DFT results

Task: estimate the r2SCAN with spin-orbit coupling, by independent particles and with the shift to HSE06's gap, at long wavelengths result for Mg2Zn5Al2O14H14Br4Cl2F4 (P-1) (gap: HSE06, wavelength: 589, thickness: 500).
Answer: n(0) (IPA, with SOC) 1.81 and static birefringence Δn (IPA, with SOC) 0.622